Q: What does GGA-PBEsol give for monoclinic Fe-Ru-Pd-Ni compound FeRuPd$_6$Ni$_4$ in C2/m, #12 (remark: doubtful: it relaxed to a cell whose proportions differ from the given one's by over 8%)?
A: The unit cell volume is 312.0 Å³ and the number of formula units Z is 2.

Q: What does r²SCAN give for monoclinic CaGe$_4$O$_9$ in C2, #5?
A: The cell volume V (Z = 2) is 339.3 Å³.

Q: What does r²SCAN give for KAu3S2 in P-3m1?
A: The conventional cell volume is 162.4 Å³ and the number of formula units Z is 1.

Task: estimate the r2SCAN+SOC result for tetragonal Hf-W compound Hf$_2$W in I4/mmm, #139.
Answer: unit cell volume 119.4 Å³ and number of formula units Z 2